{"compound": "CuRb2Fr2O2", "space_group": "C2/m, #12", "method": "r2SCAN+rVV10", "cell volume V [Å³]": 541.9, "number of atoms in the cell": 14, "volume per atom [Å³]": 38.71}
{"compound": "Zr3Zn", "space_group": "P4/mmm", "method": "DFT-r2SCAN", "volume of the unit cell [Å³]": 84.16, "number of formula units Z": 1}
{"compound": "PdSiSe3", "space_group": "C2/m, #12", "method": "r2SCAN+rVV10", "cell volume V [Å³]": 478.8, "number of formula units Z": 4}
{"compound": "CuLa2Si", "space_group": "Amm2, #38", "method": "DFT-PBEsol", "volume of the unit cell (Z = 2) [Å³]": 192.6}
{"compound": "Mg2GeSiO6", "space_group": "R3", "method": "MACE-MPA-0 (machine-learned potential)", "conventional cell volume (hexagonal axes) [Å³]": 286.5, "number of atoms in the cell": 30}
{"compound": "NiPt2Se6", "space_group": "C2/m", "method": "r2SCAN+rVV10", "unit cell volume [Å³]": 389.9, "number of formula units Z": 2, "volume per atom [Å³]": 21.66}
{"compound": "Sn4InAl3Sr4", "space_group": "P3m1, #156", "method": "DFT-PBEsol", "unit cell volume [Å³]": 340.3, "number of atoms in the cell": 12}
{"compound": "CsIrS2", "space_group": "R3m", "method": "DFT-r2SCAN", "cell volume (hexagonal axes, Z = 3) [Å³]": 270.5}
{"compound": "PbSnCr6", "space_group": "Pm-3, #200", "method": "DFT-PBEsol", "cell volume V (Z = 1) [Å³]": 108.6}
{"compound": "Np2AcO8", "space_group": "Cm, #8", "method": "r2SCAN+U", "conventional cell volume [Å³]": 352.7, "number of atoms in the cell": 22}
{"compound": "CaCu5-type Cu5La", "space_group": "P6/mmm, #191", "method": "PET-OMat-S (machine-learned potential)", "conventional cell volume (6 atoms) [Å³]": 95.26}
{"compound": "Ge2MoSiO6", "space_group": "R3, #146", "method": "rVV10", "volume of the unit cell (hexagonal axes) [Å³]": 411.7, "number of formula units Z": 3, "volume per atom [Å³]": 13.72}